First-principles data

| Formula | Space group | Theory | Result |
|---|---|---|---|
| monoclinic BeAs2 | C2/c, monoclinic | r²SCAN+rVV10 | unit cell volume (Z = 16) 898.6 Å³; volume per atom 18.72 Å³ |
| naldrettite (Pd2Sb) | - | HSE06 hybrid DFT | cell volume V 416.2 Å³; number of formula units Z 8 |
| tetragonal WO3 | P4/nmm, tetragonal | r2SCAN meta-GGA | volume of the unit cell (Z = 2) 112.1 Å³ |
| orthorhombic Sn3Se4 | Pbam, orthorhombic | r²SCAN+rVV10 | unit cell volume (14 atoms) 399.8 Å³ |